First-principles data

r2SCAN+rVV10 run on α-W2C (P-3m1, #164) finished: volume of the unit cell = 37.23 Å³, number of formula units Z = 1
DFT (PBEsol) run on Pb8SSe3Te4 (R-3m, #166) finished: unit cell volume (hexagonal axes) = 1460 Å³, number of formula units Z = 3
MACE-MPA-0 (machine-learned potential) run on WMo3N4 (Fdd2, #43) finished: volume of the unit cell = 635.7 Å³, number of formula units Z = 8, volume per atom = 9.933 Å³
DFT (r2SCAN) run on SmLa2O4Cl (P4/mmm) finished: volume of the conventional unit cell = 149.2 Å³, number of formula units Z = 1
DFT (r2SCAN) run on Cd3Zn2SeTe4 (R3m, #160) finished: volume of the conventional unit cell (hexagonal axes) = 936.9 Å³, number of formula units Z = 3, volume per atom = 31.23 Å³
hybrid DFT (HSE06) run on KLiSiN2 (Cccm, #66) finished: unit cell volume = 268.4 Å³, number of atoms in the cell = 20, volume per atom = 13.42 Å³
DFT (r2SCAN) run on Sr2MoW3S12 (C2, #5) finished: unit cell volume = 857.5 Å³, number of formula units Z = 2, volume per atom = 23.82 Å³
hybrid DFT (HSE06) run on LiNO3 (R-3c, #167) finished: conventional cell volume (hexagonal axes, Z = 6) = 291.6 Å³